{"compound": "monoclinic CoCuTe3", "space_group": "C2/m", "method": "rev-vdW-DF2", "remark": "another spin order may be lower", "net magnetic moment [μB/formula unit]": 0.55}
{"compound": "orthorhombic Ti2Cu3Al", "space_group": "Cmmm", "method": "r2SCAN", "remark": "another spin order may be lower", "total magnetic moment per formula unit [μB]": 1.74}
{"compound": "tetragonal Na2SrGeS4", "space_group": "I-42m", "method": "r2SCAN", "magnetic moment [μB per formula unit]": 0.00}
{"compound": "monoclinic BNO4", "space_group": "P2_1/c", "method": "r2SCAN+rVV10", "total spin moment per formula unit [μB]": 0.00}
{"compound": "orthorhombic Ba6Sb3O", "space_group": "Cmc2_1", "method": "r2SCAN+rVV10", "total spin moment per formula unit [μB]": 0.88}
{"compound": "hexagonal PdNi5", "space_group": "P-6m2", "method": "WC", "remark": "another spin order may be lower", "magnetic moment per formula unit [μB]": 3.56}
{"compound": "tetragonal ScZrP2", "space_group": "I4_1/amd", "method": "r2SCAN", "magnetic moment [μB per formula unit]": 0.00}
{"compound": "trigonal ZrNb2ReS8", "space_group": "P3m1", "method": "LDA", "remark": "doubtful", "net moment [μB/formula unit]": 0.00}
{"compound": "Mn2Co2Al3In", "space_group": "Fmmm", "method": "PBE", "remark": "another spin order may be lower", "magnetic moment [μB/formula unit]": 3.00}
{"compound": "cubic LuMn4Cu3O12", "space_group": "Im-3", "method": "r2SCAN", "total magnetic moment [μB per formula unit]": 15.91}
{"compound": "cubic K2FeIO6", "space_group": "Fm-3m", "method": "r2SCAN+U", "total magnetic moment per formula unit [μB]": 0.00}
{"compound": "ilmenite-type NiTiO3", "method": "r2SCAN+U", "net moment per formula unit [μB]": 0.00}